DFT results

At the r2SCAN meta-GGA level, Ti6Ga2C (Fm-3m) (remark: doubtful) shows a unit cell volume of 547.8 Å³ and a number of formula units Z of 4. At the DFT (PBE) level, Sr2BiNbO6 (P4/mmm) shows a unit cell volume (10 atoms) of 155.9 Å³ and a volume per atom of 15.59 Å³.